First-principles data

At the r²SCAN level, Cs3MnH5 [No. 140] shows a bulk over shear modulus of 1.49, a longitudinal sound speed of 2.60 km/s, a transverse sound speed of 1.55 km/s, a mean sound speed of 1.72 km/s, a Debye temperature of 177 K and a minimum lattice thermal conductivity of 0.38 W/(m K).

At the r²SCAN level, Ba2PdGa7 [No. 115] shows a states at the Fermi level of 0.47 per eV per atom.